Calculated properties

Q: What does AM05 give for gaspéite (nickelous carbonate) (remark: in its own antiferromagnetic order)?
A: The total spin moment per formula unit is 0.00 μB.